DFT results

Q: What does LDA give for trigonal CaSnF<sub>6</sub> in P312 (at 8 GPa) (remark: without LO-TO splitting)?
A: The ω<sub>max</sub>(Γ) is 630 cm^-1.

Task: estimate the r2SCAN result for cubic Lu<sub>2</sub>Ge<sub>2</sub>O<sub>7</sub> in Fd-3m (on the lattice of Lu2Si2O7) (remark: doubtful: two programs disagree under PBEsol).
Answer: calculated direct gap E<sub>g</sub>,dir 5.550 eV

Task: estimate the r²SCAN+D3(BJ) result for CS2 in Cmce (remark: doubtful).
Answer: reciprocal of the direction-averaged inverse hole effective mass 1.270 m₀

Q: What does GW (G₀W₀@r²SCAN) give for K3CaHP2O8 in C2/m?
A: The calculated bandgap energy is 8.5 eV.

Task: estimate the r²SCAN+rVV10 with HSE06 band edges result for the Y<sub>2</sub>BiO<sub>2</sub>(101)/GdTaO<sub>4</sub>(001) interface (remark: this method failed a lab check: a barrier's change between two metals on one substrate; 4f levels left out).
Answer: electron Schottky barrier 0.43 eV and hole Schottky barrier 5.17 eV

Q: What does HSE06 give for a sulfur-on-mercury antisite in orthorhombic MgHg<sub>2</sub>S<sub>3</sub> in Cmc2<sub>1</sub> (remark: further charges may be stable)?
A: The (2+/0) CTL above the VBM is 0.76 eV, the (2+/0) CTL below the CBM is 0.99 eV, the (0/2-) CTL above the VBM is 1.38 eV and the (0/2-) CTL below the CBM is 0.38 eV.

Q: What does r²SCAN+U give for monoclinic Sr<sub>2</sub>Ni(PO<sub>4</sub>)<sub>2</sub> in P2<sub>1</sub>/c?
A: The first-neighbor distance r(P–O) is 1.52 Å, the first-neighbor distance r(Ni–O) is 2.01 Å and the first-neighbor distance r(Sr–O) is 2.44 Å.

Q: What does r2SCAN give for rhombohedral Fe<sub>2</sub>CuAl<sub>2</sub> in R-3m?
A: The mean imaginary dielectric constant ε₂ due to interband transitions at wavelengths of 800 to 2500 nm is 38.